r2SCAN predicts that Li5Ba6Cu5MgGe4Si2S24 (P2, monoclinic) has a net moment per formula unit of 0.00 μB.
r2SCAN predicts that Th4NiC2N2 (I4/mmm, tetragonal) has a net moment per formula unit of 0.00 μB.
r2SCAN gives MoPt2-type VPt2 a net moment per formula unit of 0.00 μB.
r²SCAN+rVV10 gives WTe4Cl6 (C2/c) (remark: the magnetic order is undecided) a net moment per formula unit of 0.00 μB.
r²SCAN+U predicts that Li2NiMnO4 (Imma, orthorhombic) has a net moment per formula unit of 1.00 μB.
PBE predicts that BaSrVSnO6 (P3m1, trigonal) (remark: another spin order may be lower) has a net moment per formula unit of 1.0 μB.
r2SCAN gives MgGaIO6 (P321, trigonal) a net moment per formula unit of 0.00 μB.
r2SCAN gives Mg3B5C (R32, rhombohedral) a net moment per formula unit of 0.00 μB.